DFT results

revTPSS predicts that PbAlLa (space group I41md) has a cell volume (Z = 4) of 331.0 Å³ and a volume per atom of 27.58 Å³.

r2SCAN+U+rVV10 gives wurtzite-derived beta-GaCuO2 a cell volume of 187.4 Å³ and a number of atoms in the cell of 16.

r2SCAN+rVV10 predicts that Bi2GaBa (space group P4/mmm) has a cell volume of 124.7 Å³, a number of formula units Z of 1 and a volume per atom of 31.18 Å³.

r2SCAN+U gives Mo3Fe2O8 (space group Cm) a cell volume of 303.4 Å³, a number of formula units Z of 2 and a volume per atom of 11.67 Å³.

PBE+U gives Sn3NiNaO8 (space group Cm) a cell volume of 351.0 Å³ and a number of formula units Z of 2.

DFT-r2SCAN gives Ni23Y6 (space group P3m1) a cell volume (Z = 1) of 408.3 Å³ and a volume per atom of 14.08 Å³.

DFT-r2SCAN gives LaPtGa3 (space group I-4m2) a cell volume (Z = 2) of 196.2 Å³ and a volume per atom of 19.62 Å³.

PET-MAD-S 1.6 (machine-learned potential) gives Cu2Ca (space group I4/mmm) a cell volume of 107.6 Å³ and a number of atoms in the cell of 6.

DFT-PBEsol gives Tl2Al2SSe3 (space group P3m1) a cell volume of 178.7 Å³ and a number of formula units Z of 1.

MACE-MPA-0 (machine-learned potential) gives Ge2Si7C (space group Imm2) a cell volume (Z = 2) of 373.9 Å³.

PET-MAD-S 1.6 (machine-learned potential) gives rock-salt HfN (space group Fm-3m) a cell volume (Z = 4) of 92.96 Å³.

DFT-PBEsol gives WMo4Al2 (space group R3m) a cell volume (hexagonal axes) of 319.3 Å³, a number of formula units Z of 3 and a volume per atom of 15.20 Å³.

vdW-DF-cx gives Al2MgGeN4 (space group I-4) a cell volume of 181.2 Å³ and a number of atoms in the cell of 16.

PBE+D3(BJ) predicts that ReWSe4 (space group P-6m2) has a cell volume of 117.8 Å³, a number of formula units Z of 1 and a volume per atom of 19.63 Å³.

DFT-r2SCAN gives ZnRbCsF5 (space group Pmmm) a cell volume of 157.9 Å³ and a number of atoms in the cell of 8.

DFT-r2SCAN predicts that Cu5S4 (space group P63/mmc) has a cell volume of 300.4 Å³, a number of formula units Z of 2 and a volume per atom of 16.69 Å³.

optB86b-vdW predicts that AlGaMn2 (space group P4/mmm) has a cell volume of 50.16 Å³ and a number of atoms in the cell of 4.

r2SCAN+rVV10 gives C5Cl3MnO5Sn (space group P21/c) a cell volume (120 atoms) of 2258 Å³ and a volume per atom of 18.81 Å³.

DFT-PBEsol predicts that AlLaGe (space group I41md) has a cell volume of 273.8 Å³ and a number of atoms in the cell of 12.

rMS-RPBEl predicts that Sn3Bi (space group I-42d) has a cell volume (16 atoms) of 463.4 Å³.

DFT-PBEsol gives Os2PO5 (space group I41/amd) a cell volume of 371.3 Å³, a number of formula units Z of 4 and a volume per atom of 11.60 Å³.

CHGNet 0.3.0 (machine-learned potential) predicts that wolframite-type WFeO4 has a cell volume (12 atoms) of 142.4 Å³ and a volume per atom of 11.87 Å³.

r2SCAN-L predicts that SnAg4Sc (space group F-43m) has a cell volume of 478.9 Å³, a number of atoms in the cell of 24 and a volume per atom of 19.95 Å³.

GAM predicts that GaIr8 (space group I4/mmm) has a cell volume (Z = 2) of 259.3 Å³ and a volume per atom of 14.41 Å³.